Simulation summary

With r2SCAN+rVV10, we obtain for the (100) surface of La3Se4 (I-43d) (ending in half a plane of La over 2 Se) a mean of the two principal surface stresses (tension positive) of 0.7 N/m. With DFT (r2SCAN), we obtain for intermetallic SrMg5Ga2(010) surface (Immm) (terminated by 2 Mg, with SrMgGa2 beneath) a mean of the two principal surface stresses (tension positive) of 0.6 N/m. With DFT (r2SCAN), we obtain for the (101) face of BaPd2P4 (barium palladium phosphide) (I4/mmm) (terminated by half a plane of Ba, with Pd beneath) a mean of the two principal surface stresses (tension positive) of 0.3 N/m. With DFT (r2SCAN), we obtain for the (001) surface of Ta2NbC3 (Immm) (ending in half a plane of NbC over TaC) a mean of the two principal surface stresses (tension positive) of 2.2 N/m. Calculations on neodymium formate(11-20) surface (R3m) (O-terminated, with H, C and O beneath) with DFT (r2SCAN) (remark: 4f levels left out) yield a mean of the two principal surface stresses (tension positive) of 0.3 N/m. Calculations on thallium pyrovanadate(0001) surface (P-3m1) (Tl-terminated, with 3 O beneath) with DFT (r2SCAN) yield a mean of the two principal surface stresses (tension positive) of 0.5 N/m. With r2SCAN+U, we obtain for CrSn(PO4)2(010) surface (P21/m) (terminated by 2 O, with CrSnP2O4 beneath) a mean of the two principal surface stresses (tension positive) of -0.3 N/m. With r2SCAN+rVV10, we obtain for CH3NH3AsO2·H2O(100) surface (P21) (terminated by half a plane of H, with half a plane of H, C (out of CN), N (out of CN), half a plane of H, half a plane of H and O beneath) a mean of the two principal surface stresses (tension positive) of 0.0 N/m. Calculations on the (01-12) face of Tl2Nb6VCl18 (thallium niobium vanadium chloride) (R-3) (Tl-terminated, with Cl beneath) with r2SCAN+U yield a mean of the two principal surface stresses (tension positive) of 0.1 N/m. Calculations on the (130) face of KBi2CuS4 (potassium bismuth copper sulfide) (Cmc21) (Cu-terminated, with K beneath) with DFT (r2SCAN) yield a mean of the two principal surface stresses (tension positive) of 0.1 N/m.